Computed values

## Ir(001) on ZnTiO3(0001) (ilmenite structure)
r2SCAN+rVV10 results
remark: this method failed a lab check: a work of adhesion's change between two substrates
reversible work per unit area to separate the interface into two free surfaces: 1.22 J m⁻²
work of adhesion (capped at twice the metal surface energy): 1.22 J m⁻²
Young's contact angle: 131 degrees

## tetragonal Al<sub>5</sub>P<sub>2</sub>AsBi<sub>2</sub> (I-4m2)
HISS results
minimum optical phonon frequency ω<sub>min</sub> at the Γ point (imaginary modes negative): 42.58 cm⁻¹

## cubic CuNi<sub>4</sub>S<sub>8</sub> (F-43m)
r2SCAN results
C<sub>abs</sub>/V of a small sphere in water (400–700 nm): 19 μm²/μm³
C<sub>abs</sub>/V of a small sphere in water (700–1350 nm): 4.6 μm²/μm³

## C10H10LiNO3 (C2), holes in the valence band
r2SCAN+SOC results
remark: The holes are so heavy that they may hop rather than move in bands, which the calculation assumes
S at carrier concentration 1e+18 cm⁻³ and T = 900 K: 750 μV K⁻¹
S at carrier concentration 1e+19 cm⁻³ and T = 900 K: 552 μV K⁻¹
S at carrier concentration 1e+20 cm⁻³ and T = 900 K: 353 μV K⁻¹
S at carrier concentration 1e+21 cm⁻³ and T = 900 K: 152 μV K⁻¹

## monoclinic MgSnSi<sub>2</sub>O<sub>7</sub> (C2)
rigid-ion Morse (force field) results
mean atomic volume: 11.5 Å^3/atom

## cubic Dy<sub>3</sub>Ga<sub>5</sub>O<sub>12</sub> (Ia-3d)
a learned potential, harmonic, on a structure that the potential relaxed and DFT didn't results
lowest zone-center optical phonon frequency (MLIP, imaginary shown as negative): 87 cm⁻¹
MLIP highest zone-center phonon frequency without the non-analytical correction: 758 cm⁻¹
phonon ω<sub>min</sub> over cell-doubling q (ML potential, < 0 if imaginary): 80 cm⁻¹
MLIP minimum phonon frequency ω<sub>min</sub> (negative if imaginary, otherwise 0): 0 cm⁻¹
upper limit of the phonon spectrum predicted by an ML potential: 758 cm⁻¹
⟨ω<sub>ph</sub>⟩ (ML potential): 363 cm⁻¹

## orthorhombic Ca<sub>4</sub>Bi<sub>6</sub>O<sub>13</sub> (Amm2)
r2SCAN results
mean atomic volume: 16.3 Å^3/atom

## a-Ge<sub>11</sub>Se<sub>89</sub> (at.%)
r2SCAN+rVV10 results
remark: a learned potential made the glass; its conductivities tend to be high
minimum thermal conductivity at 300 K (Cahill-Pohl model): 0.22 W/(m K)
high-temperature k<sub>min</sub> from the Cahill model: 0.22 W/(m K)
longitudinal sound velocity: 1.92 km s⁻¹
shear wave speed: 1.00 km s⁻¹

## trigonal Zn<sub>3</sub>PrBi<sub>2</sub> (P-3m1), +3.6% biaxial strain in the (0001) plane
PBEsol results
a: 5.093 angstrom
unit-cell parameter c: 6.271 angstrom
theoretical density: 8.900 g/cc
average distance from each atom to its closest neighbor: 2.981 angstrom
shortest Zn–neighbor distance in the first coordination shell: 2.904 angstrom
distance from Zn to its farthest first-shell neighbor: 3.367 angstrom

## tetragonal ScHf<sub>3</sub>Cu<sub>2</sub> (P4mm)
r2SCAN results
C<sub>abs</sub>/V of a small sphere in water (400–700 nm): 14 μm²/μm³
C<sub>abs</sub>/V of a small sphere in water (700–1350 nm): 5.1 μm²/μm³

## cubic Mg<sub>6</sub>Si<sub>2</sub>N (Fm-3m)
r2SCAN results
elastic stiffness C11: 114 GPa
elastic stiffness C12: 45.7 GPa
elastic stiffness C44: 55.9 GPa

## Si (100)/CaO (100)
r2SCAN+rVV10 results
work per unit area to separate the interface into two free surfaces: 0.843 J m⁻²
shortest interatomic distance across the interface: 1.69 angstrom
interface dipole: 2.66 eV